a-La$_{2}$Hf$_{2}$O$_{7}$, O interstitial / DFT-HSE06 (remark: this method missed its lab check; a learned potential made the glass) / std. dev. over sites, vertical level vs. VBM, +1 → 0 0.30 eV / std. dev. over sites, vertical level vs. VBM, -1 → -2 0.51 eV
amorphous Al3O3N, O on N's site / DFT-HSE06 (remark: this method missed its lab check in oxides; a learned potential made the glass; only 3 of 6 sites gave a value) / std. dev. over sites, vertical level vs. VBM, 0 → +1 0.42 eV
a-WO$_{3}$, H dopant on an O site / DFT-HSE06 (remark: this method missed its lab check; a learned potential made the glass) / std. dev. over sites, vertical level vs. VBM, 0 → +1 0.22 eV
amorphous LaAlO3, C on Al's site / DFT-HSE06 (remark: this method missed its lab check; a learned potential made the glass) / std. dev. over sites, vertical level vs. VBM, 0 → +1 0.25 eV / std. dev. over sites, vertical level vs. VBM, -1 → 0 0.30 eV
a-La$_{2}$O$_{3}$, Yb dopant on a La site / DFT-HSE06 (remark: this method missed its lab check; a learned potential made the glass) / std. dev. over sites, vertical level vs. VBM, +1 → 0 0.46 eV / std. dev. over sites, vertical level vs. VBM, -1 → 0 0.32 eV
a-InGaZnO$_{4}$, Ir dopant on a Ga site / DFT-HSE06 (remark: this method missed its lab check; a learned potential made the glass; often inside a band) / std. dev. over sites, vertical level vs. VBM, +1 → 0 0.07 eV
a-HfSiO$_{4}$, vanadium dopant on a Hf site / DFT-HSE06 (remark: this method missed its lab check; a learned potential made the glass) / std. dev. over sites, vertical level vs. VBM, +1 → 0 0.48 eV / std. dev. over sites, vertical level vs. VBM, 0 → +1 0.41 eV / std. dev. over sites, vertical level vs. VBM, 0 → -1 0.30 eV / std. dev. over sites, vertical level vs. VBM, -1 → 0 0.51 eV / std. dev. over sites, vertical level vs. VBM, -1 → -2 0.45 eV / std. dev. over sites, vertical level vs. VBM, -2 → -1 0.48 eV
amorphous In2O3, holes trapped by the film itself / DFT-HSE06 (remark: this method missed its lab check; a learned potential made the glass; often inside a band) / std. dev. over sites, vertical level vs. VBM, +1 → 0 0.26 eV
a-TeO$_{2}$, vanadium dopant on a Te site / DFT-HSE06 (remark: this method missed its lab check; a learned potential made the glass; only 3 of 6 sites gave a value) / std. dev. over sites, vertical level vs. VBM, +1 → 0 0.26 eV
a-GeO$_{2}$, holes trapped by the film itself / DFT-HSE06 (remark: this method missed its lab check; a learned potential made the glass; only 2 of 6 sites gave a value) / std. dev. over sites, vertical level vs. VBM, +2 → +1 0.07 eV
a-Al$_{2}$MgO$_{4}$, Ag in an interstitial position / DFT-HSE06 (remark: this method missed its lab check; a learned potential made the glass) / std. dev. over sites, vertical level vs. VBM, +2 → +1 0.30 eV / std. dev. over sites, vertical level vs. VBM, 0 → +1 0.59 eV / std. dev. over sites, vertical level vs. VBM, -1 → 0 0.43 eV
a-Nb$_{2}$O$_{5}$, Ru dopant on a Nb site / DFT-HSE06 (remark: this method missed its lab check; a learned potential made the glass; only 3 of 6 sites gave a value) / std. dev. over sites, vertical level vs. VBM, -2 → -3 0.15 eV
a-ZrO$_{2}$, Fe in an interstitial position / DFT-HSE06 (remark: this method missed its lab check; a learned potential made the glass) / std. dev. over sites, vertical level vs. VBM, +4 → +3 0.26 eV / std. dev. over sites, vertical level vs. VBM, +3 → +2 0.32 eV / std. dev. over sites, vertical level vs. VBM, +2 → +3 0.33 eV / std. dev. over sites, vertical level vs. VBM, +2 → +1 0.06 eV / std. dev. over sites, vertical level vs. VBM, +1 → +2 0.12 eV / std. dev. over sites, vertical level vs. VBM, 0 → +1 0.08 eV
a-Zr$_{2}$Al$_{2}$O$_{7}$, C dopant on an Al site / DFT-HSE06 (remark: this method missed its lab check; a learned potential made the glass; only 3 of 6 sites gave a value) / std. dev. over sites, vertical level vs. VBM, -1 → 0 0.13 eV
amorphous La2Si2O7, H on O's site / DFT-HSE06 (remark: this method missed its lab check; a learned potential made the glass) / std. dev. over sites, vertical level vs. VBM, 0 → +1 0.63 eV / std. dev. over sites, vertical level vs. VBM, 0 → -1 0.31 eV / std. dev. over sites, vertical level vs. VBM, -1 → 0 0.21 eV
a-Ta$_{2}$O$_{5}$, Ti in an interstitial position / DFT-HSE06 (remark: this method missed its lab check; a learned potential made the glass) / std. dev. over sites, vertical level vs. VBM, +4 → +3 0.35 eV / std. dev. over sites, vertical level vs. VBM, +3 → +4 0.38 eV / std. dev. over sites, vertical level vs. VBM, +2 → +3 0.45 eV
amorphous AlN, interstitial N / DFT-HSE06 (remark: this method missed its lab check in oxides; a learned potential made the glass) / std. dev. over sites, vertical level vs. VBM, +1 → 0 0.30 eV / std. dev. over sites, vertical level vs. VBM, 0 → -1 0.35 eV / std. dev. over sites, vertical level vs. VBM, -3 → -2 0.51 eV
a-Hf$_{2}$Si$_{2}$N$_{2}$O$_{5}$, H dopant on an O site / DFT-HSE06 (remark: this method missed its lab check in oxides; a learned potential made the glass; only 2 of 6 sites gave a value) / std. dev. over sites, vertical level vs. VBM, 0 → -1 0.17 eV